Computed values

* MgZrN2 (I41/amd), antisite Mg on the Zr sublattice (MgZr): r2SCAN with HSE06 band edges (remark: further charges may be stable) transition level above valence band (0/-1) 0.00 eV, transition level below conduction band (0/-1) 1.59 eV, transition level above valence band (-1/-2) 0.01 eV, transition level below conduction band (-1/-2) 1.58 eV
* RbAg2IrCl8 (P-1): DFT-HSE06 calculated gap of one spin 3.32 eV
* K3LiU2Se6 (C2/m): r2SCAN+rVV10 formation energy -1.58 eV per atom
* CeZnPN (R-3m): DFT-r2SCAN bulk modulus 105 GPa